Compound, Symmetry, Case, Method, Result
tetragonal Li₄NpO₅, "I4/m, no. 87", -, HSE06 hybrid DFT, calculated band gap E_g 4.05 eV
tetragonal ordered PbSe₀.₈Te₀.₂, "I4/mmm, no. 139", "neutral point defect Heᵢ, 30-atom cell", HSE06 hybrid DFT, calculated maximum bandgap in the neighbourhood of the Fermi energy 0.698 eV; calculated HOMO-LUMO gap 0.698 eV
triclinic Ca₇MgMn₁₅BeP₁₆, "P1, no. 1", -, r2SCAN meta-GGA, modulus of rigidity (G) 45 GPa; elastic modulus (E) 111 GPa
trigonal NaCu₃Se₂, "P3̄m1, no. 164", -, DFT (PBEsol), average electron effective mass 0.26 m_e